Crystal	Symmetry	Case	Method	Result
wurtz-stannite Cu2CdSiS4	-	vacancy on the Cu sublattice (VCu), Δμ at the growth limit of lowest defect ΔHf	r2SCAN with HSE06 band edges	energy of formation for net charge 0 with the electron chemical potential at the VBM 0.92 eV; energy of formation for net charge -1 with the electron chemical potential at the VBM 1.05 eV
La2CuRhO6	R-3	at 300 K	r2SCAN	frequency ω at which the normalized cumulative κL reaches 50% 53 cm-1; frequency ω at which the normalized cumulative κL reaches 90% 247 cm-1
Pt5Bi8I3	C2/m, #12	-	r2SCAN+rVV10	volume per atom 29 Å3/atom
NH4Cl	R3m	-	r2SCAN, with a whole hole	full-core-hole (FCH) N 1s photoabsorption cross section at the lowest-energy peak 4.364 Mb; full-core-hole first-peak position in N 1s XAS 405.7 eV; N K-edge E0 (first inflection, FCH) 404.5 eV; position of the nitrogen K-edge absorption maximum in the full core-hole (FCH) approximation 405.7 eV